Calculated properties

- orthorhombic MgSiN2 (space group Pna21, no. 33): r²SCAN, of the electrons alone, at long wavelengths birefringence 0.029, refractive index 2.018
- CdAu2SiS4 (space group I-42d): r²SCANh, of the electrons alone, at long wavelengths birefringence 0.004, refractive index 2.100